Computed values

crystal; space group; method; remark; result
ZnTiCo6C2; #123; PBEsol; -; volume of the unit cell (10 atoms) 101.6 Å³
InVO2; #166; PET-OMat-S (machine-learned potential); -; "volume of the unit cell (hexagonal axes) 164.6 Å³; number of formula units Z 3"
Pd2AuSn; #123; TM; -; volume of the unit cell (Z = 1) 66.16 Å³
SnGeSi6; #82; MACE-MPA-0 (machine-learned potential); -; volume of the unit cell (16 atoms) 360.5 Å³
SnP2Se6; #146; r2SCAN+rVV10; -; "volume of the unit cell (hexagonal axes, 27 atoms) 703.9 Å³; volume per atom 26.07 Å³"
CsNaCdS2; #119; PBEsol0; -; "volume of the unit cell 269.6 Å³; number of formula units Z 2"
TiCo2Ta; #123; PBEsol; not the ground state; "volume of the unit cell (Z = 1) 53.26 Å³; volume per atom 13.32 Å³"
NaBH4; #63; PBEsol; -; volume of the unit cell (Z = 4) 230.4 Å³
W6CdPbSe6; P-6; PBE; -; "volume of the unit cell 318.6 Å³; number of atoms in the cell 14"
BaSrGe2O6; Fm-3m; HSE06; -; volume of the unit cell (40 atoms) 457.2 Å³
AuInAl; #216; SCAN; -; volume of the unit cell (12 atoms) 243.7 Å³
Ga6P4AsSb; P3m1; HSE06; -; volume of the unit cell (Z = 1) 265.5 Å³